Simulation summary

- Ag1 Pt1 Zr1 (I4mm, No. 107): r2SCAN Zr–Pt nearest-neighbor distance 2.80 Å, Zr–Ag nearest-neighbor distance 2.81 Å
- Br2 I1 Tl3 (Immm, No. 71): r2SCAN+rVV10 Tl–Br nearest-neighbor distance 3.28 Å, Tl–I nearest-neighbor distance 3.37 Å
- Ca2 N3 P1 (Cmce, No. 64): r2SCAN P–N nearest-neighbor distance 1.62 Å, Ca–N nearest-neighbor distance 2.42 Å
- O12 Ru2 Yb5 (C2/m, No. 12): r2SCAN Ru–O nearest-neighbor distance 1.92 Å, Yb–O nearest-neighbor distance 2.20 Å
- Mn2 Ni1 Te6 (P-31m, No. 162): r2SCAN+rVV10 Ni–Te nearest-neighbor distance 2.60 Å, Mn–Te nearest-neighbor distance 2.71 Å
- Ba5 In1 Mg2 (Pbam, No. 55): r2SCAN Ba–In nearest-neighbor distance 3.49 Å, Ba–Mg nearest-neighbor distance 3.74 Å
- C<sub>5</sub>HBrClN<sub>3</sub>S (P2<sub>1</sub>/c, No. 14): r2SCAN+rVV10 C–H nearest-neighbor distance 1.08 Å, C–N nearest-neighbor distance 1.30 Å, first-neighbor distance r(C–C) 1.37 Å, N–S nearest-neighbor distance 1.61 Å, C–Cl nearest-neighbor distance 1.73 Å, C–Br nearest-neighbor distance 1.88 Å
- Cd2 Rb2 Sr1 Te4 (C2/m, No. 12): r2SCAN+rVV10 Cd–Te nearest-neighbor distance 2.76 Å, Sr–Te nearest-neighbor distance 3.28 Å, Rb–Te nearest-neighbor distance 3.74 Å
- C<sub>10</sub>H<sub>13</sub>CuN<sub>3</sub>O<sub>7</sub> (P-1, No. 2): r2SCAN+rVV10 H–O nearest-neighbor distance 0.97 Å, N–H nearest-neighbor distance 1.04 Å, H–C nearest-neighbor distance 1.08 Å, C–O nearest-neighbor distance 1.23 Å, N–C nearest-neighbor distance 1.33 Å, N–Cu nearest-neighbor distance 1.96 Å
- Ag3 Au1 In1 (Pnma, No. 62): r2SCAN Au–In nearest-neighbor distance 2.87 Å, first-neighbor distance r(Ag–Ag) 2.88 Å
- Cl8 Sr3 Tl2 (C2/m, No. 12): r2SCAN+rVV10 Sr–Cl nearest-neighbor distance 2.84 Å, Tl–Cl nearest-neighbor distance 3.13 Å
- Co4 Hf1 Y1 (F-43m, No. 216): r2SCAN first-neighbor distance r(Co–Co) 2.47 Å, Hf–Co nearest-neighbor distance 2.91 Å, Y–Co nearest-neighbor distance 2.91 Å